Calculated properties

Tl2Ba2Ca3Cu4O12 (Tl-2234) by r2SCAN+U -> sizes of spin moments (with spin-orbit coupling, Cu) 0.55 μB
Pt5Sn intermetallic in C2/m, (100) surface, 16.7 Å film by DFT-PBEsol -> work function 5.18 eV
Zn2P2O7 in P-1 by DFT (r2SCAN) -> mean electron effective mass 0.44 m_e
barium strontium magnesium arsenide BaSr3Mg2As4 in Cm by DFT-PBEsol (remark: doubtful) -> mean electron effective mass 0.16 m_e